Calculated properties

r2SCAN run on orthorhombic FeGe3Mn2 in Cmmm, #65, interstitial helium finished: binding energy of a single interstitial He atom = -0.96 eV, relaxation volume of one He interstitial = 2.1 Å³, change in total magnetization of the cell upon insertion of one He atom = 0.26 Bohr magnetons